DFT results

crystal & symmetry & method & remark & result \\
\hline
Mn₄Pt₄BiSb₃ & P4̄3m, no. 215 & WC & another spin order may be lower & magnetic moment 16.11 μB per formula unit \\
Sc(OH)F2 & Pmc21 & r²SCAN & - & total spin moment 0.00 μB/formula unit \\